Calculated properties

Li8Ca in I4/mmm, no. 139 by r²SCAN => magnetic moment 0.00 μB/formula unit
FeTi2SbO8 in C2/m, no. 12 by r2SCAN+U => magnetic moment 0.00 μB/formula unit
SnWO4 in P-1, no. 2 by r2SCAN+rVV10 => magnetic moment 0.00 μB/formula unit
Co2FeAl in P4/mmm, no. 123 by GGA-PBE => magnetic moment 5.09 μB/formula unit
Tl2MnAcCl8 in P-1, no. 2 by r2SCAN+U+rVV10 => magnetic moment 0.00 μB/formula unit
orthorhombic Ba2SiO4 in Pnma, no. 62 by r²SCAN => magnetic moment 0.00 μB/formula unit
MgFe2As2 in P-4m2 by r²SCAN => magnetic moment 0.00 μB/formula unit
PbH6C2P2O6 in P6_3, no. 173 by r2SCAN+rVV10 => magnetic moment 0.00 μB/formula unit
NiTe2O5 in Pnma, no. 62 by r2SCAN+U => magnetic moment 0.00 μB/formula unit
PdIr3Co6 in Pm, no. 6 by RPBE (remark: another spin order may be lower) => magnetic moment 11.48 μB/formula unit
PtSbTe in P213 by optB86b-vdW => magnetic moment 0.00 μB/formula unit
delta-AlO(OH) in Pmn2_1, no. 31 by r2SCAN+U => magnetic moment 0.00 μB/formula unit
TbInS2 in R-3m, no. 166 by GGA-PBEsol (remark: another spin order may be lower) => magnetic moment 5.98 μB/formula unit
WO3 in P4mm, no. 99 by r²SCAN => magnetic moment 0.00 μB/formula unit
Cs3WCl7 in P4/mbm by r2SCAN+U+rVV10 => magnetic moment 0.00 μB/formula unit
Zn3MnFe8O16 in P-4m2, no. 115 by r2SCAN+U => magnetic moment 0.00 μB/formula unit
Fe3IrPt4 in Pmma, no. 51 by r²SCAN => magnetic moment 11.1 μB/formula unit
PbSO4 in I41/a by GGA-PBEsol => magnetic moment 0.00 μB/formula unit
Ti3W4C7 in R3, no. 146 by r²SCAN => magnetic moment 0.00 μB/formula unit
Cd2Ge2AsP3 in C2, no. 5 by r2SCAN+rVV10 => magnetic moment 0.00 μB/formula unit
TaV2SnS8 in P2/m, no. 10 by BEEF-vdW (remark: another spin order may be lower) => magnetic moment 2.66 μB/formula unit
CuHgInTe3 in I-42d, no. 122 by r²SCAN => magnetic moment 0.00 μB/formula unit
Nb3Rh7 in C2/m, no. 12 by r²SCAN => magnetic moment 0.00 μB/formula unit
delafossite AgCrO2 by optB88-vdW (remark: not the ground state) => magnetic moment 3.0 μB/formula unit
CsCl-type HfRh by PBE0 => magnetic moment 0.4 μB/formula unit
Ba2GaGe2 in Cmcm, no. 63 by r²SCAN => magnetic moment 0.00 μB/formula unit
LaMgB8 in Pmmm, no. 47 by GGA-PBE => magnetic moment 0.00 μB/formula unit
BiAuF8 in P-1, no. 2 by r2SCAN+D4 => magnetic moment 0.00 μB/formula unit
LaBiCu2S4 in Pm, no. 6 by r²SCAN => magnetic moment 0.00 μB/formula unit
YAlTe3 in I-4m2, no. 119 by rev-vdW-DF2 => magnetic moment 0.00 μB/formula unit
LaH4 in I4/mmm, no. 139 by r2SCAN+rVV10 => magnetic moment 0.00 μB/formula unit
URuSb2 in P4/nmm by DFT-LDA (remark: other calculations of this phase find no net moment) => magnetic moment 1.05 μB/formula unit